Simulation summary

## ordered Cd<sub>0.5</sub>Zn<sub>0.5</sub>Te [P4/mmm]
LDA results
volume of the unit cell: 95.98 Å³
number of atoms in the cell: 4
volume per atom: 24.00 Å³